Simulation summary

We ran Boltzmann equation in r2SCAN on trigonal Y$_{2}$ScN$_{3}$ (P$\bar{3}$m1) and found that its coherence fraction κ$_{C}$/(κ$_{P}$ + κ$_{C}$) at 300 K from r2SCAN BTE calculations is 4.01 %, its max/min LTC anisotropy at 300 K (DFT-r2SCAN + BTE) is 1.08, its 300 K lattice thermal conductivity (LTC) in the lowest-κ direction from r2SCAN Boltzmann transport calculations is 11.27 W/(m·K), its average relative linewidth ⟨Γ/ω⟩ at 300 K from the r2SCAN phonon Boltzmann equation is 2.13 % and its r2SCAN direction-averaged lattice thermal conductivity κ$_{L}$ at 300 K is 11.8 W/(m·K).

We ran Boltzmann equation in r2SCAN on monoclinic RbCuHfSe$_{3}$ (P2$_{1}$/m) and found that its coherence fraction κ$_{C}$/(κ$_{P}$ + κ$_{C}$) at 300 K from r2SCAN BTE calculations is 8.35 %, its max/min LTC anisotropy at 300 K (DFT-r2SCAN + BTE) is 3.90, its 300 K lattice thermal conductivity (LTC) in the lowest-κ direction from r2SCAN Boltzmann transport calculations is 0.58 W/(m·K), its average relative linewidth ⟨Γ/ω⟩ at 300 K from the r2SCAN phonon Boltzmann equation is 3.13 % and its Tr(κ$_{L}$)/3 at 300 K from DFT (r2SCAN) and the Boltzmann transport equation is 1.39 W/(m·K).

We ran Boltzmann equation in r2SCAN on LiAlSe₂ (Pna2₁, #33) and found that its coherence fraction κ$_{C}$/(κ$_{P}$ + κ$_{C}$) at 300 K from r2SCAN BTE calculations is 1.16 %, its max/min LTC anisotropy at 300 K (DFT-r2SCAN + BTE) is 1.15, its 300 K lattice thermal conductivity (LTC) in the lowest-κ direction from r2SCAN Boltzmann transport calculations is 8.54 W/(m·K), its average relative linewidth ⟨Γ/ω⟩ at 300 K from the r2SCAN phonon Boltzmann equation is 1.24 % and its Tr(κ$_{L}$)/3 at 300 K from DFT (r2SCAN) and the Boltzmann transport equation is 9.11 W/(m·K).

When rhombohedral Sr$_{3}$(BO$_{3}$)$_{2}$ (strontium orthoborate) (R$\bar{3}$c) is calculated with Boltzmann equation in r2SCAN, the coherence fraction κ$_{C}$/(κ$_{P}$ + κ$_{C}$) at 300 K from r2SCAN BTE calculations is 35.16 %, the maximum-to-minimum directional phonon thermal conductivity ratio at 300 K from the r²SCAN functional is 1.13, the κ$_{lat}$ along the lowest-conductivity axis (T = 300 K, r²SCAN) is 1.25 W/(m·K), the mode-averaged phonon linewidth normalized by frequency at 300 K with the r2SCAN meta-GGA is 4.5 % and the Tr(κ$_{L}$)/3 at 300 K from DFT (r2SCAN) and the Boltzmann transport equation is 1.36 W/(m·K).

We ran Boltzmann equation in r2SCAN on monoclinic GaRuO$_{4}$ (P2$_{1}$/c) and found that its coherence fraction κ$_{C}$/(κ$_{P}$ + κ$_{C}$) at 300 K from r2SCAN BTE calculations is 2.55 % and its average relative linewidth ⟨Γ/ω⟩ at 300 K from the r2SCAN phonon Boltzmann equation is 1.63 %.

When tetragonal InAlSb$_{2}$ (P$\bar{4}$m2) is calculated with Boltzmann equation in r2SCAN, the coherence fraction κ$_{C}$/(κ$_{P}$ + κ$_{C}$) at 300 K from r2SCAN BTE calculations is 0.21 %, the max/min LTC anisotropy at 300 K (DFT-r2SCAN + BTE) is 1.29, the 300 K lattice thermal conductivity (LTC) in the lowest-κ direction from r2SCAN Boltzmann transport calculations is 14.25 W/(m·K), the average relative linewidth ⟨Γ/ω⟩ at 300 K from the r2SCAN phonon Boltzmann equation is 0.51 % and the r2SCAN direction-averaged lattice thermal conductivity κ$_{L}$ at 300 K is 17.0 W/(m·K).

We ran Boltzmann equation in r2SCAN+rVV10 on rhombohedral HgZnSeS (R3m) and found that its coherence fraction κ$_{C}$/(κ$_{P}$ + κ$_{C}$) at 300 K from r2SCAN BTE calculations is 4.89 %, its max/min LTC anisotropy at 300 K (DFT-r2SCAN + BTE) is 2.10, its 300 K lattice thermal conductivity (LTC) in the lowest-κ direction from r2SCAN Boltzmann transport calculations is 0.98 W/(m·K), its average relative linewidth ⟨Γ/ω⟩ at 300 K from the r2SCAN phonon Boltzmann equation is 5.35 % and its Tr(κ$_{L}$)/3 at 300 K from DFT (r2SCAN) and the Boltzmann transport equation is 1.70 W/(m·K).

When cadmium tin diphosphide chalcopyrite is calculated with Boltzmann equation in r2SCAN+rVV10, the coherence fraction κ$_{C}$/(κ$_{P}$ + κ$_{C}$) at 300 K from r2SCAN BTE calculations is 1.00 %, the max/min LTC anisotropy at 300 K (DFT-r2SCAN + BTE) is 1.02, the 300 K lattice thermal conductivity (LTC) in the lowest-κ direction from r2SCAN Boltzmann transport calculations is 16.57 W/(m·K), the average relative linewidth ⟨Γ/ω⟩ at 300 K from the r2SCAN phonon Boltzmann equation is 0.50 % and the isotropically averaged lattice contribution to the thermal conductivity at 300 K (vdW-corrected r2SCAN) is 16.7 W/(m·K). As measured, it has a thermal conductivity of 14 W/(m K) (chalcopyrite, 300 K).